## GdFe4Al8 (I4/mmm)
r²SCAN results
minimum coincidence cell area on a diamond(001) substrate for lattice mismatch up to 2%: 63 Å²
ε_misfit (best simple match on diamond(001)): 18.5 %